| compound | symmetry | functional | remark | result |
|---|---|---|---|---|
| In2NP | P3m1 | PBE+D3 | doubtful | unit cell volume 167.0 Å³; number of atoms in the cell 8 |
| cesium strontium aluminum iodide (CsSrAlI6) | P312 | r2SCAN meta-GGA | - | volume of the conventional unit cell (Z = 1) 459.9 Å³ |
| zirconium vanadium silicide (Zr4VSi3) | I4/mcm | r2SCAN meta-GGA | - | unit-cell volume 579.8 Å³; number of atoms in the cell 32 |
| NaLi7O4 | Cm | DFT (PBE) | - | unit cell volume (24 atoms) 227.4 Å³ |
| Ni2GeSi | P21 | vdW-DF3-opt1 | - | unit cell volume 96.72 Å³; number of formula units Z 2; volume per atom 12.09 Å³ |
| TiSiC2 | P3m1 | DFT-LDA | - | conventional cell volume 44.85 Å³; number of formula units Z 1 |
| Ag2GeS3 | Cmc21 | HSE06 hybrid DFT | - | volume of the unit cell (24 atoms) 544.8 Å³; volume per atom 22.70 Å³ |
| Cr4Ge3F24 | R-3 | r2SCAN+U+rVV10 | - | cell volume (hexagonal axes, 93 atoms) 1067 Å³ |
| YGa3 intermetallic | Pm-3m | PET-OMAD-S (machine-learned potential) | - | cell volume 74.54 Å³; number of atoms in the cell 4 |
| CaWSeO3 | P1 | optB88-vdW | - | unit cell volume (Z = 2) 209.4 Å³ |
| yttrium aluminum silicide (Y2Al3Si2) | C2/m | DFT (PBE) | - | conventional cell volume 268.7 Å³; number of formula units Z 2 |
| IrAgCu2Al4 intermetallic | P3m1 | PET-OMat-S (machine-learned potential) | - | conventional cell volume 122.5 Å³; number of formula units Z 1 |
| nickel tin phosphide (NiSnP) | P21/c | r2SCAN meta-GGA | - | unit-cell volume 201.0 Å³; number of atoms in the cell 12; volume per atom 16.75 Å³ |
| BaMgIn3 | I-4m2 | PET-OMat-S (machine-learned potential) | - | cell volume V (10 atoms) 303.1 Å³ |
| MnCoSn4 intermetallic | I422 | DFT (PBE) | doubtful | volume of the conventional unit cell 232.8 Å³; number of atoms in the cell 12; volume per atom 19.40 Å³ |
| NbNiZn2 | P4/mmm | r2SCAN meta-GGA | - | volume of the conventional unit cell (Z = 1) 54.92 Å³ |
| anti-ThCr2Si2-type La2BiO2 | - | SevenNet-0 (machine-learned potential) | - | cell volume (10 atoms) 239.7 Å³; volume per atom 23.97 Å³ |
| PtZn2In intermetallic | I-4m2 | r2SCAN+SOC | - | unit cell volume 127.0 Å³; number of formula units Z 2 |
| KCaTa2O6 | Cmmm | DFT (PBEsol) | - | unit-cell volume (Z = 2) 251.9 Å³ |
| FrLiZnPo2 | I-4m2 | PET-MAD-S 1.6 (machine-learned potential) | - | unit-cell volume (10 atoms) 347.9 Å³; volume per atom 34.79 Å³ |
| tungsten iron boride (WFeB2) | Pnma | PET-OMat-S (machine-learned potential) | - | volume of the unit cell (16 atoms) 147.7 Å³; volume per atom 9.229 Å³ |
| BaZn2GeSi | I4mm | r2SCAN meta-GGA | - | conventional cell volume 209.8 Å³; number of formula units Z 2 |
| MgVBe2 | P21/m | r2SCAN meta-GGA | - | volume of the unit cell 624.5 Å³; number of formula units Z 12; volume per atom 13.01 Å³ |
| alpha-cristobalite-like CO2 | P41212 | CHGNet 0.3.0 (machine-learned potential) | - | unit-cell volume 93.78 Å³; number of atoms in the cell 12 |
| Au | - | DFT (PBEsol) | - | unit-cell volume 67.99 Å³; number of atoms in the cell 4 |
| Cu3AuAl intermetallic | P213 | r2SCAN meta-GGA | - | cell volume V 274.8 Å³; number of formula units Z 4 |
| hafnium aluminum gallium nitride (Hf6AlGaN) | P3m1 | r2SCAN meta-GGA | - | cell volume V (Z = 1) 164.9 Å³ |
| NbSTe | F-43m | AM05 | - | conventional cell volume 1164 Å³; number of atoms in the cell 48 |
| AgGaSSe | P-6m2 | r2SCAN+D4+SOC | - | unit cell volume (8 atoms) 195.4 Å³; volume per atom 24.42 Å³ |
| wurtzite MgTe | - | DFT (PBEsol) | - | volume of the conventional unit cell (4 atoms) 135.9 Å³; volume per atom 33.97 Å³ |
| PtAu6Zn intermetallic | I4/mmm | r2SCAN meta-GGA | - | unit cell volume 269.1 Å³; number of formula units Z 2 |
| lead scandium tantalum oxide (Pb2ScTaO6) | Amm2 | SevenNet-l3i5+D3(BJ) (machine-learned potential) | - | cell volume V 277.0 Å³; number of formula units Z 2; volume per atom 13.85 Å³ |